DFT results

tetragonal Al2VTa (#123) | LDA | unit-cell volume (Z = 1): 59.00 Å³ | volume per atom: 14.75 Å³
tetragonal SnPbS2 (#123) | r2SCAN+rVV10 | unit cell volume: 101.0 Å³ | number of formula units Z: 1
hexagonal ordered In0.25Al0.75Se (#186) | PBEsol+D3(BJ) | volume of the unit cell (16 atoms): 388.7 Å³ | volume per atom: 24.29 Å³
cubic TaScSrBaO6 (#216) | GGA-PBE | cell volume (40 atoms): 558.5 Å³
Ra2ZnWO6 (P63mc) | r²SCAN | volume of the conventional unit cell: 292.6 Å³ | number of formula units Z: 2
Sr2AsBr (R-3m) | HSE | cell volume (hexagonal axes): 401.7 Å³ | number of atoms in the cell: 12 | volume per atom: 33.48 Å³
hexagonal baria (#194) | LDA | cell volume (Z = 2): 95.05 Å³
cubic Ga2Ni6Er3 (#229) | r²SCAN | conventional cell volume: 674.5 Å³ | number of atoms in the cell: 44
RbAgS (P63/mmc) | GGA-PBEsol | volume of the conventional unit cell: 156.6 Å³ | number of atoms in the cell: 6
Mn2Fe2GeP (P-6) | r²SCAN | unit cell volume (Z = 3): 218.2 Å³
tetragonal MoVH3 (#129) | r²SCAN | conventional cell volume (Z = 2): 77.20 Å³
monoclinic Cd6Mg2S3Se5 (#8) | PET-OMat-S (machine-learned potential) | unit cell volume: 886.4 Å³ | number of formula units Z: 2
trigonal HgSrBaSb2 (#156) | GGA-PBEsol | volume of the unit cell: 172.6 Å³ | number of formula units Z: 1 | volume per atom: 34.53 Å³
tetragonal Zr2TiHfS8 (#121) | MACE-MPA-0 (machine-learned potential) | unit cell volume: 495.5 Å³ | number of formula units Z: 2
orthorhombic Pt2Mn (#62) | GGA-PBEsol | unit cell volume: 171.6 Å³ | number of formula units Z: 4 | volume per atom: 14.30 Å³
tetragonal MoTl2F6 (#139) | r2SCAN+U | conventional cell volume (Z = 2): 323.3 Å³
tetragonal distrontium silicate (#139) | GGA-PBEsol | unit cell volume: 165.4 Å³ | number of formula units Z: 2
triclinic CuBiCsF6 (#1) | r²SCAN | volume of the conventional unit cell: 175.6 Å³ | number of formula units Z: 1 | volume per atom: 19.51 Å³
monoclinic Ba2SbSnP (#11) | r²SCAN | unit-cell volume (10 atoms): 381.4 Å³ | volume per atom: 38.14 Å³
ordered Hf0.5Zr0.5O2 (#119) | PET-OMat-S (machine-learned potential) | unit-cell volume (12 atoms): 172.4 Å³ | volume per atom: 14.36 Å³
rhombohedral PtNiF6 (#148) | vdW-DF-C09 | cell volume V (hexagonal axes): 273.3 Å³ | number of atoms in the cell: 24
β-CrPO4 (Cmcm) | r2SCAN+U | volume of the conventional unit cell: 248.2 Å³ | number of atoms in the cell: 24
tetragonal ordered PbSe0.75Te0.25 (#123) | r²SCAN | unit cell volume (8 atoms): 247.4 Å³ | volume per atom: 30.93 Å³
trigonal Ir2RhMo (#156) | GGA-PBEsol | unit cell volume (4 atoms): 56.75 Å³